Zr2WN2 (space group P4/nmm, #129), spin-orbit: if heavy by the Boltzmann equation for a metal (r2SCAN, scaled by Ziman's formula, with PBEsol's spin-orbit correction) → phonon-limited resistivity at 77 K by Ziman's formula in r2SCAN, with any correction for spin-orbit coupling 1.32 μΩ cm
CaTaN2 (space group R-3m, #166) by the Boltzmann equation for a metal (r2SCAN, scaled by Ziman's formula, with PBEsol's spin-orbit correction) → phonon-limited resistivity at 77 K by Ziman's formula in r2SCAN, with any correction for spin-orbit coupling 11.09 μΩ cm
Rh7Sn (space group Fm-3m) by the Boltzmann equation for a metal (r2SCAN, scaled by Ziman's formula, with PBEsol's spin-orbit correction) → phonon-limited resistivity at 77 K by Ziman's formula in r2SCAN, with any correction for spin-orbit coupling 1.52 μΩ cm
Zr2CI2 (space group P-3m1, #164), spin-orbit: if heavy by the Boltzmann equation for a metal (r2SCAN, scaled by Ziman's formula, with PBEsol's spin-orbit correction) → phonon-limited resistivity at 77 K by Ziman's formula in r2SCAN, with any correction for spin-orbit coupling 5.22 μΩ cm